First-principles data

Q: What does PBEsol give for K2InBiI6 (R3) (remark: doubtful)?
A: The static permittivity is 17.1.